Calculations on Zr4IrPt [P4/mcc] with DFT-r2SCAN yield a reflectance (450 nm) of 50 %, a reflectance (550 nm) of 56 %, a reflectance (633 nm) of 60 % and a reflectance (650 nm) of 61 %.
With r²SCAN+rVV10, we obtain for RbPaSe2S [P4/mmm] an electron density of states mass of 6.1 m_e, an effective density of conduction states at 300 K of 3.8e+20 per cm³, a distance to the next conduction band of 0.00 eV, a hole mass of 0.48 m_e, a hole density of states mass of 1.1 m_e and an effective density of valence states at 300 K of 3e+19 per cm³.
Calculations on CaLa2Ni3Pt6 [R-3m] with DFT-r2SCAN yield a field gradient Vzz (Ca) of 2.80 ×10²¹ V/m², a field gradient's asymmetry (Ca) of 0.00, a quadrupole coupling size (Ca) of 2.76 MHz, a highest NQR line (Ca) of 0.592 MHz, a field gradient Vzz (La) of -1.58 ×10²¹ V/m² and a field gradient's asymmetry (La) of 0.00.
With r²SCAN+rVV10, we obtain for In3Sn2Bi2 [Immm] a reflectance (450 nm) of 80 %, a reflectance (550 nm) of 76 %, a reflectance (633 nm) of 77 % and a reflectance (650 nm) of 78 %.
Calculations on Ho5In3 [P63/mcm] with DFT-r2SCAN yield a unscreened plasma energy of free electrons of 1.74 eV, a least unscreened plasma energy over polarisations of 1.65 eV, a lowest plasmon of 12.63 eV, a plasmonic quality −ε1/ε2 at 633 nm of 0.12, a sunlight absorbed by an opaque piece of 46 % and a daylight through a 10 nm film of 32 %.
Calculations on the (110) surface of NbRhSb [F-43m] (4.3 Å thick layer) with DFT-r2SCAN yield a surface electron affinity of 4.25 eV.
Calculations on BaLaCuSi3 [Fmmm] with DFT-r2SCAN yield an elastic constant (C44) of 46.3 GPa, an elastic constant (C55) of 61.8 GPa and an elastic constant (C66) of 54.7 GPa.
With r²SCAN+rVV10, we obtain for the (001) surface of AgP15 [P-1] (top layer P, then 2 P, 2 P, P and P, from the bulk band edges) a surface electron affinity of 4.12 eV.
With HSE06+BSE, we obtain for BaSr5O6 [C2/m] a refractive index at 589 nm with excitons of 2.027.
Calculations on SrAgBi [P63/mmc] with r²SCAN+rVV10 yield a percent change of axes for 1 percent of volume (a) of 0.18 and a percent change of axes for 1 percent of volume (c) of 0.64.
With DFT-r2SCAN, we obtain for the (211) surface of Ca3Ir4Si4 [I-43m] (ending in Ca (out of CaIrSi) over Si and, on the other side, ending in IrSi (out of CaIrSi) over 2 Ir) a mean surface energy of 1.59 J/m² and a mean tensile surface stress averaged over directions of 0.9 N/m.
With SevenNet-l3i5 (machine-learned potential), we obtain for MnIr2 [Cmmm] a volume of 13.5 Å³ per atom.